| compound | space group | method | remark | TO phonon at Γ [cm⁻¹] | experimental value |
|---|---|---|---|---|---|
| delafossite copper gallium oxide | No. 166 | r2SCAN0 | the highest polar mode's | 645 | - |
| alpha-sodium thiophosphate | - | RPBE | the highest polar mode's | 533 | - |
| rock-salt lead telluride | - | DFT-LDA | - | 47.0 | zone-centre TO phonon = 32 cm⁻¹ |
| layered lithium cobalt oxide | No. 166 | r²SCAN | the highest polar mode's | 588 | - |
| Cs2SO4 | Pnma | r²SCAN | the highest polar mode's | 1118 | - |